DFT results

Crystal; Symmetry; System; Theory; Remark; Result
MgAuSe2O6; C2/m, #12; -; HSE06; -; size of the largest magnetic moment inside any gold atomic sphere 0.51 Bohr magnetons
AlGaIn5N7; R3m, #160; -; PBEsol; -; effective mass of electrons 0.11 mₑ
Sb4Se3S3(010) surface; Pmc21, #26; outermost layer S, subsurface Sb, Se, Se and Sb, from the bulk band edges; r2SCAN+rVV10; -; surface ionization potential (IP) 6.01 eV
cubic double perovskite BiKRb2F6; -; negative charge carriers (e⁻); HSE06 with spin–orbit coupling; The electrons are so heavy that they may hop rather than move in bands, which the calculation assumes; "peak thermoelectric power factor per relaxation time at room temperature 15 ×10¹⁰ W/(m K² s); peak thermoelectric power factor per relaxation time at 600 K 13 ×10¹⁰ W/(m K² s); peak thermoelectric power factor per relaxation time at 900 K 10 ×10¹⁰ W/(m K² s)"
SrMgCu2Zn2; P-3m1; (11-20) surface, 8.6 Å film; r2SCAN+D4; doubtful; electronic DOS in a window of about ±0.2 eV centered on the Fermi energy 0.592 states/eV per atom
UNa2O4; P4/mmm, #123; -; r2SCAN+rVV10; -; total magnetic moment per atom 0.00 μ_B/atom
C14H12Br2O2; C2/c, #15; -; r2SCAN+rVV10; -; "electron DOS effective mass 6.7 mₑ; effective density of states in the conduction band at room temperature 4.3e+20 per cm³; ΔE to next CB 0.01 eV; effective hole mass 8.7 mₑ; hole DOS effective mass 13 mₑ; N_V (300 K) 1.2e+21 per cm³"
UCr2Tl3Te6; C2/m, #12; -; r2SCAN+rVV10; -; cell volume per atom 30.6 Å³ per atom
film of ThNiSn(110) [F-43m] on CuGaSe2(110) [I-42d]; -; -; r2SCAN+rVV10; -; "separation work 1.61 J m⁻²; shortest distance across the interface 2.27 Å; interface dipole potential -1.30 eV"
ZnRu6Zr5; Immm, #71; -; r2SCAN; -; "V_zz at the Zn nucleus -0.18 ×10²¹ V/m²; Zn-site field-gradient asymmetry parameter 0.38; magnitude of e²qQ/h at the Zn site 0.546 MHz; highest ν_NQR(Zn) 0.159 MHz"
Al2GaAg5; Immm, #71; -; r2SCAN; -; "plasma frequency ω_p 6.86 eV; √⟨v_F²⟩ 10.3 ×10⁵ m/s; product of resistivity and mean free path 11.5 ×10⁻¹⁶ Ω m²; lowest plasma frequency ω_p 6.28 eV; maximum plasma energy ħω_p 7.26 eV; figure of merit ρλ along the optimal transport axis 10.2 ×10⁻¹⁶ Ω m²"
AgMg11Ba; C2/m, #12; -; r2SCAN; -; "average volume of barium atoms by Bader partitioning 30.9 Å^3; average volume of magnesium atoms by Bader partitioning 18.6 Å^3; average volume of silver atoms by Bader partitioning 58.7 Å^3"
FeBi2PbO6; R3; R3 order with 100% unlike pairs; r2SCAN; -; calculated electronic band gap 0.29 eV
Sc3Hf6Ti3AsTe23; P31m; (0001) surface; the study of adsorption in HSE06 (starting from r2SCAN's structures); -; "ΔE_ads(COOH) at the HSE06 level -0.64 eV; ΔE_ads(HCOO) at the HSE06 level -0.42 eV; HSE06 adsorption energy difference (COOH minus HCOO) -0.21 eV"
Ba2Sr2Bi2O; I4/mmm; -; MACE-MPA-0 (machine-learned potential); -; "VRH shear modulus G 18.77 GPa; Young's modulus (Voigt–Reuss–Hill average) 47.74 GPa; elastic stiffness c11 65.75 GPa; elastic stiffness c12 15.25 GPa; elastic stiffness c13 23.53 GPa; elastic stiffness c33 57.12 GPa"
AlTiO3; Pnma, #62; ε_biax = +1.5% in the (001) plane; PBEsol+DMFT; -; "maximum PM-phase persistent d-shell moment 0.971 Bohr magnetons; maximum short-time (τ = 0) d-shell moment 1.316 Bohr magnetons"
film of Ti(10-11) [P63/mmc] on ThOS(001) [P4/nmm]; -; -; r2SCAN+rVV10; this method failed a lab check: work of separation; separation work 2.56 J m⁻²
YInO3; P63cm; -; r2SCAN; -; heat capacity per unit mass at room temperature 0.403 J/(g K)
Cr2GaNa3Se6; C2/m, #12; -; r2SCAN; -; "Ga magnetic moment 0.05 Bohr magnetons; Cr magnetic moment 2.95 Bohr magnetons"
Ga4Rh5Ni; P4/mmm, #123; -; r2SCAN; -; "lightness in the CIE L*a*b* color space 79; CIELAB red-green coordinate a* -1; colour coordinate b* 2; C*_ab 2"
SnCdAg2Se3S; Cm, #8; -; HSE06 with spin–orbit coupling; -; "intrinsic electron or hole concentration at 600 K 5.5e+15 per cm³; intrinsic electron or hole concentration at 900 K 1.7e+17 per cm³"
K2NaHgF6; P21/c; -; r2SCAN; -; "V_zz at the K nucleus -0.99 ×10²¹ V/m²; K-site field-gradient asymmetry parameter 0.92; magnitude of e²qQ/h at the K site 1.44 MHz; highest ν_NQR(K) 0.815 MHz; V_zz at the Na nucleus -1.60 ×10²¹ V/m²; Na-site field-gradient asymmetry parameter 0.43"
FeNi3; P63/mmc; (10-10) surface; r2SCAN; -; surface energy per unit area 2.40 J m⁻²
AlInCd3O6; R3m, #160; -; Boltzmann equation in r2SCAN; -; "off-diagonal share of κ_lat at room temperature with the r2SCAN meta-GGA 3.49 %; highest-to-lowest directional ratio of lattice thermal conductivity κ_l at room temperature obtained by solving the BTE with r2SCAN force constants 3.49; lattice thermal conductivity along the least conductive direction at room temperature (BTE, r2SCAN) 2.43 W/(m K); average frequency-normalised phonon broadening at room temperature at the r2SCAN level 2.2 %; direction-averaged lattice contribution to the thermal conductivity at room temperature from Boltzmann transport theory at the r2SCAN level 6.46 W/(m K)"
In2ZnMg3; Ibam, #72; -; r2SCAN; -; "unscreened intraband plasma energy 6.04 eV; minimum unscreened ħω_p over polarizations 4.76 eV; position of the lowest plasmon resonance 11.43 eV; negative of the ratio of the real to the imaginary part of the permittivity at 633 nm 0.56; solar absorptance at zero transmittance 26 %; visible light transmission (VLT) through a 10 nm film 10 %"
V3CrO9(10-1) surface; C2/c, #15; outermost layer O, subsurface O, from the bulk band edges; r2SCAN+U; -; surface electron affinity (EA) 6.94 eV
C12H14Br2I4N2Pb; P21/c, #14; -; r2SCAN+rVV10; -; "ratio of bulk to shear moduli (K/G) 2.65; longitudinal speed of sound 2.45 km s⁻¹; shear-wave speed c_s 1.23 km s⁻¹; average sound velocity 1.38 km s⁻¹; T_D 163 K; minimum lattice thermal conductivity 0.43 W/(m K)"
Pm-3m K3AuO(110) on Fd-3m Si(110); -; -; r2SCAN+rVV10 with HSE06 band edges; -; "valence-band offset (K3AuO minus Si) -0.803 eV; conduction-band offset (K3AuO minus Si) -0.512 eV"
AuLaS2; Pbcm, #57; -; r2SCAN; -; total magnetic moment per atom 0.00 μ_B/atom
GaAg2Mg; P4/mmm, #123; -; r2SCAN; -; "average partial charge on magnesium by Bader partitioning 1.58 e; average partial charge on silver by Bader partitioning -0.80 e; average partial charge on gallium by Bader partitioning 0.02 e"
ZrHfBa2S6; Fm-3m, #225; negative charge carriers (e⁻); r2SCAN with spin–orbit coupling; The undoped crystal's own electrons and holes change the coefficient by 10 μV/K or more up to 10¹⁸ per cm³ at 900 K, and the second set's often at heavier doping and lower temperature too. Those values hang on the gap, and on giving electrons and holes the same relaxation time. r2SCAN usually makes a gap too narrow. HSE06 gives these bands a gap of 1.25 eV; max. power factor/τ (Seebeck magnitude ≥ 100 μV/K, T = 300 K) 14 ×10¹⁰ W/(m K² s)
Ga3Co4Ta; I4/mmm, #139; -; r2SCAN; -; "C11 338 GPa; C12 102 GPa; C13 153 GPa; C33 298 GPa; C44 120 GPa; C66 75.0 GPa"